Computed values

Cs2CuCl4 [Pnma]
functional: GGA-PBEsol
calculated smallest valence-to-conduction band separation at the same k-point: 0.51 eV

Sr2MgIr4Sb3 [P-4m2]
functional: r²SCAN
Vzz(Sr): 2.66 ×10²¹ V/m²
ηQ(Sr): 0.22
magnitude of the Sr quadrupole coupling constant: 19.6 MHz
highest Sr NQR frequency: 3.26 MHz
Vzz(Mg): 0.25 ×10²¹ V/m²
ηQ(Mg): 0.00

CH10AlFN2O6P2 [Cmcm], O_F defect
functional: r²SCAN+rVV10 with HSE06 band edges
remark: further charges may be stable
number of unpaired electrons in the +1 charge state: 2
number of unpaired electrons in the 0 charge state: 1
number of unpaired electrons in the -1 charge state: 0.00

FePdAl2 [P4/mmm]
functional: r²SCAN
density: 6.91 g/cm^3
ΔE vs. competing phases: 10 meV/atom
cohesive energy: 4.57 eV per atom
DOS at EF: 0.25 per eV per atom

K3ZrIr2O9 [P6_3/mmc], at 600 K
functional: r²SCAN
a-axis lattice thermal conductivity of a single 100 nm grain: 1.6 W/(m K)
lattice thermal conductivity along the b axis within a single 100 nm grain: 1.6 W/(m K)
grain-interior phonon thermal conductivity parallel to c at 100 nm grain size: 2.0 W/(m K)

K2TlAgF6 [P2_1/c]
functional: r²SCAN
Vzz(Ag): -1.63 ×10²¹ V/m²
ηQ(Ag): 0.50

Zr2Co6C [Fm-3m]
functional: r²SCAN
N(EF): 0.29 per eV per atom

Na2ZnCl4 [Pnma], at 300 K
functional: r²SCAN
frequency below which phonons contribute 50% of κL in 100 nm grains: 36 1/cm
frequency below which phonons contribute 90% of κL in 100 nm grains: 96 1/cm

hexagonal La2O3 [P-3m1], V_O–V_O
functional: PBE0
binding energy of the complex (isolated defects minus complex) for V_O^{•} + V_O^{••} -> (V_O–V_O)^{•••}: -0.27 eV
binding energy of the complex (isolated defects minus complex) for V_O^{•} + V_O^{•} -> (V_O–V_O)^{••}: -0.25 eV
binding energy of the complex (isolated defects minus complex) for V_O^{×} + V_O^{•} -> (V_O–V_O)^{•}: -0.02 eV
binding energy of the complex (isolated defects minus complex) for V_O^{×} + V_O^{×} -> (V_O–V_O)^{×}: -0.37 eV

Ba3CoRu2O9 [P-3m1]
functional: r²SCAN+U
vib. free energy (50 K): 56 meV/atom
vib. free energy (100 K): 54 meV/atom
vib. free energy (200 K): 43 meV/atom
vib. free energy (298 K): 24 meV/atom
vib. free energy (600 K): -73 meV/atom
vib. free energy (1000 K): -258 meV/atom

Si2SeS3 [Cm], V_S defect, site 2a at 0.89 0 0.1, in the growth that favours it most
functional: r²SCAN+rVV10 with HSE06 band edges
E_f(q = 0, EF = E_VBM): 1.55 eV
E_f(q = -1, EF = E_VBM): 4.75 eV
E_f(q = -2, EF = E_VBM): 8.63 eV

BaLaAgO3 [P2_1/m]
functional: r²SCAN
frequency of the most intense IR-active phonon: 181 1/cm
absolute infrared intensity of the most intense band: 873 km/mol
total infrared absorption intensity: 3844 km/mol
highest polar LO phonon frequency: 601 1/cm